{"compound": "Ta2Fe4ZnSi", "space_group": "P4/mmm", "method": "r²SCAN+rVV10, quasi-harmonic to first order, at constant pressure, with the electrons' part, if any", "C_P (r²SCAN, T = 300 K) [J/(mol K)]": 179.2}
{"compound": "TaHfBa2S6", "space_group": "R-3m", "method": "r2SCAN", "E_above_hull [meV atom⁻¹]": 49, "E_coh per atom [eV/atom]": 5.52, "density of states at the Fermi level [per eV per atom]": 0.09, "bare Sommerfeld coefficient [mJ/(mol K²)]": 2.1, "mass per unit volume [g cm⁻³]": 5.65, "E_form (SOC) [eV/atom]": -1.906}
{"compound": "Au9Pt3Sr", "space_group": "C2/m", "method": "r2SCAN", "E_above_hull [meV atom⁻¹]": 24, "E_coh per atom [eV/atom]": 4.06, "density of states at the Fermi level [per eV per atom]": 0.32, "bare Sommerfeld coefficient [mJ/(mol K²)]": 9.9, "mass per unit volume [g cm⁻³]": 16.63, "E_form (SOC) [eV/atom]": -0.232}
{"compound": "Hf2NbMn", "space_group": "P4/mmm", "method": "r2SCAN", "E_above_hull [meV atom⁻¹]": 108, "E_coh per atom [eV/atom]": 5.56, "density of states at the Fermi level [per eV per atom]": 1.12, "bare Sommerfeld coefficient [mJ/(mol K²)]": 10.56, "mass per unit volume [g cm⁻³]": 10.96, "E_form (SOC) [eV/atom]": 0.030}